## Ba₂Pd₆SiAs (space group R-3m)
DFT-r2SCAN results
L*: 74
a* value: -1
b*: 0.00
CIE 1976 a,b chroma: 1

## Zr₄InPN₂ (space group P-6m2)
DFT-r2SCAN results
L*: 77
a* value: 1
b*: 0.00
CIE 1976 a,b chroma: 1

## La₃Zn₃Ga₂ (space group Cmcm)
DFT-r2SCAN results
L*: 81
a* value: -1
b*: 0.00
CIE 1976 a,b chroma: 1

## Ag₃Au₂Zn (space group Cmmm)
DFT-r2SCAN results
L*: 92
a* value: 2
b*: 11
CIE 1976 a,b chroma: 11